Calculated properties

Crystal  Symmetry  Theory  Result
CoNi7Si2Ge2  Pm  GGA-PBEsol  unit cell volume 132.1 Å³; number of atoms in the cell 12
BaInGeH  P3m1  HSE  unit cell volume 95.36 Å³; number of formula units Z 1; volume per atom 23.84 Å³
Cs3Ag2SnAs3  P-62m  r2SCAN+rVV10  unit cell volume 297.4 Å³; number of formula units Z 1
Ni3Rh  Pm-3m  GGA-PBEsol  unit cell volume (Z = 1) 45.22 Å³
Ti2TaPd3Si3  Amm2  GGA-PBEsol  unit cell volume (18 atoms) 262.8 Å³
TaVO5  I4mm  optB88-vdW  unit cell volume 241.9 Å³; number of atoms in the cell 14; volume per atom 17.28 Å³
HfCo3  P-4m2  r²SCAN  unit cell volume 157.4 Å³; number of atoms in the cell 12
LiBi2  Cmcm  GGA-PBE  unit cell volume (Z = 4) 338.0 Å³; volume per atom 28.17 Å³
SiTeS  I212121  GGA-PBE  unit cell volume (12 atoms) 353.1 Å³
CoPtNi6Si8  Pm  GGA-PBEsol  unit cell volume 194.5 Å³; number of formula units Z 1
SrTaSbO6  F-43m  GGA-PBEsol  unit cell volume 488.4 Å³; number of atoms in the cell 36; volume per atom 13.57 Å³
HfZrSnC  P-6m2  r2SCAN+SOC  unit cell volume 141.4 Å³; number of atoms in the cell 8
LuYO4  Cm  r²SCAN  unit cell volume 150.7 Å³; number of formula units Z 2
Li4BaN2  I41/amd  GGA-PBE  unit cell volume 421.5 Å³; number of formula units Z 4
Fe3Al3Si2  Pnna  r²SCAN  unit cell volume 398.7 Å³; number of atoms in the cell 32
LaErTe3  Cmcm  r2SCAN+rVV10  unit cell volume 661.0 Å³; number of atoms in the cell 20
HfMoN2  P4/mmm  AM05  unit cell volume (4 atoms) 42.65 Å³; volume per atom 10.66 Å³
NiCoSi2  P21  r²SCAN  unit cell volume 86.07 Å³; number of atoms in the cell 8
SnCdS2  P3m1  DFT-LDA  unit cell volume (4 atoms) 97.64 Å³
KLiWCl6  F-43m  SevenNet-0 (machine-learned potential)  unit cell volume 970.0 Å³; number of atoms in the cell 36
alpha-CsSnI3  -  r2SCAN+SOC  unit cell volume (5 atoms) 243.6 Å³
HfZrTi2Si4  Pm  PET-OMAD-S (machine-learned potential)  unit cell volume 126.1 Å³; number of formula units Z 1
VWO4  Pc  r2SCAN+U+rVV10  unit cell volume 129.2 Å³; number of formula units Z 2
Si5C2Ge3  Cm  MACE-MPA-0 (machine-learned potential)  unit cell volume 324.9 Å³; number of formula units Z 2